Simulation summary

| Formula | Symmetry | System | Theory | Remark | Result |
|---|---|---|---|---|---|
| La4 O7 Se3 Si2 | I41/amd | point defect Zr(La), Wyckoff position 16h (0, 0.01, 0.33) | r2SCAN with HSE06 band edges | - | emission FWHM at 300 K for hole capture in charge state 0 0.47 eV |
| Zr3O3N2 | Cmcm | Zr vacancy, site 4c at 0 0.19 0.25 | r2SCAN with HSE06 band edges | - | PL FWHM (300 K, electron capture, initial charge +1) 0.71 eV |
| foordite SnNb2O6 | - | point defect v(O), Wyckoff site 8f, x = 0.07, y = 0.08, z = 0.59 | r2SCAN with HSE06 band edges | further charges may be stable | emission FWHM at 300 K for hole capture in charge state 0 0.43 eV |
| Cs3LiTi7O16 | P1 | O vacancy, site 1a at 0.15 0.44 0.23 | r2SCAN with HSE06 band edges | further charges may be stable | emission FWHM at 300 K for hole capture in charge state +1 0.72 eV |
| Si2ON2 | Cmc21 | Mg on Si's site | HSE | - | PL FWHM (300 K, electron capture, initial charge -1) 0.79 eV |
| As1 Ba1 F7 | P-1 | point defect F(i) | r2SCAN with HSE06 band edges | - | PL FWHM (300 K, electron capture, initial charge 0) 0.86 eV |
| bixbyite Y2O3 | - | point defect H(O) | HSE | - | emission FWHM at 300 K for hole capture in charge state 0 0.67 eV |
| orthorhombic GeS | Pnma | F on S's site | r2SCAN+rVV10 with HSE06 band edges | - | emission FWHM at 300 K for hole capture in charge state -1 0.35 eV |
| Dy2OS2 | Pnma | O vacancy | r2SCAN with HSE06 band edges | further charges may be stable | emission FWHM at 300 K for hole capture in charge state +1 0.48 eV |
| rutile (TiO2) | - | point defect Pd(Ti) | DD-RSH-CAM | further charges may be stable | PL FWHM (300 K, electron capture, initial charge 0) 0.73 eV |
| IrPTe | Pbca | Ir vacancy | r2SCAN with HSE06 band edges | further charges may be stable | emission FWHM at 300 K for hole capture in charge state -1 0.18 eV |
| Al2 Ca1 O4 | P21/c | point defect Ho(Ca), site multiplicity 4, Wyckoff letter e, coordinates 0.47 0.24 0.15 | r2SCAN with HSE06 band edges | further charges may be stable | emission FWHM at 300 K for hole capture in charge state 0 0.86 eV |
| Hg1 P14 Pb1 | Pnma | point defect Si(P), Wyckoff 4c, x = 0.09, y = 0.25, z = 0.39 | r2SCAN with HSE06 band edges | further charges may be stable | PL FWHM (300 K, electron capture, initial charge 0) 0.29 eV |
| rhombohedral Al4C3 | R-3m | point defect Ni(Al), Wyckoff 6c, x = 0, y = 0, z = 0.29 | r2SCAN with HSE06 band edges | - | emission FWHM at 300 K for hole capture in charge state -2 0.42 eV |
| Al1 Cu1 Ge1 S4 | I-4 | point defect N(S) | r2SCAN with HSE06 band edges | - | PL FWHM (300 K, electron capture, initial charge 0) 0.30 eV |
| Ca2 O10 Si2 Ti1 Zr1 | P-1 | point defect P(Si) | r2SCAN with HSE06 band edges | further charges may be stable | emission FWHM at 300 K for hole capture in charge state 0 0.71 eV |
| YScO3 | Ibca | Mg on Y's site, site 8e at 0 0.25 0.04 | r2SCAN with HSE06 band edges | further charges may be stable | PL FWHM (300 K, electron capture, initial charge 0) 0.69 eV |
| As5 Co5 Ta4 | I-4 | point defect P(As), 8g (0.09, 0.21, 0.75) | r2SCAN with HSE06 band edges | - | PL FWHM (300 K, electron capture, initial charge +1) 0.32 eV |
| Mg3 N4 Sr1 Ti1 | I41/a | point defect v(Mg), Wyckoff site 16f, x = 0.02, y = 0.41, z = 0.56 | r2SCAN with HSE06 band edges | - | PL FWHM (300 K, electron capture, initial charge -1) 0.38 eV |
| niocalite (Ca7NbSi4O17F) | - | point defect v(F) | r2SCAN with HSE06 band edges | - | emission FWHM at 300 K for hole capture in charge state 0 0.68 eV |
| Li2 Mg2 O12 S3 | Pbcn | point defect v(O), Wyckoff position 8d at (0.18, 0.17, 0.74) | r2SCAN with HSE06 band edges | further charges may be stable | PL FWHM (300 K, electron capture, initial charge +1) 1.06 eV |
| Cu2 Mg1 S4 Ti1 | I-42m | point defect Ti(Mg) | r2SCAN with HSE06 band edges | - | PL FWHM (300 K, electron capture, initial charge +2) 0.20 eV |
| brannerite-type ZnV2O6 | C2/m | Zn vacancy | HSE | - | PL FWHM (300 K, electron capture, initial charge +3) 0.80 eV |
| double perovskite Sr2YTaO6 | - | point defect Y(Sr) | r2SCAN with HSE06 band edges | further charges may be stable | emission FWHM at 300 K for hole capture in charge state 0 0.68 eV |